Computed values

crystal & space group & system & method & result \\
\hline
SrCa$_{2}$VF$_{8}$ & P2/m & - & r2SCAN + SOC & magnetocrystalline anisotropy constant 0.094 MJ/m³; magnetic anisotropy energy (MAE) 0.096 meV per magnetic atom; anisotropy field B$_{a}$ 1.1 T; magnetic hardness parameter 1.61; BH_max limit 9 kJ/m³; magnetic polarization J (spin only) 0.21 T \\
SrPtGeO$_{6}$ & P$\bar{3}$1c & - & DFT-r2SCAN & net magnetization 0.00 μB per atom \\
PtNi4 & I4/m & -1.5% uniaxial strain along [110] & MEAM (force field) & minimum optical phonon frequency ω$_{min}$ at the Γ point (imaginary modes negative) 166.7 cm-1 \\
Ba2BiO2(AsO4) & Cmc21 & - & DFT-r2SCAN & net magnetization 0.00 μB per atom \\
La$_{6}$NiAg & I4/mmm & - & DFT-r2SCAN & g(E$_{F}$) 1.13 per eV per atom \\
chalcopyrite AgAlS$_{2}$ & - & native Al interstitial (Al$_{\mathrm{i}}$) & r2SCAN with HSE06 band edges & E(-/0) - E$_{VBM}$ 2.55 eV; E$_{CBM}$ - E(-/0) 0.61 eV \\
Nb2VW2Mo4 & C2/m & - & DFT-r2SCAN & imaginary part of the interband dielectric function at 0.5 eV 61; imaginary part of the interband dielectric function at 0.75 eV 41; imaginary part of the interband dielectric function at 1 eV 34; imaginary part of the interband dielectric function at 1.25 eV 36; imaginary part of the interband dielectric function at 1.5 eV 32; imaginary part of the interband dielectric function at 2 eV 26 \\
Ni(ClO$_{4}$)$_{2}$ & R$\bar{3}$ & - & r2SCAN+rVV10 & electron eff. mass (ab plane) 28 m_e; m$_{e}$*[001] 37 m_e \\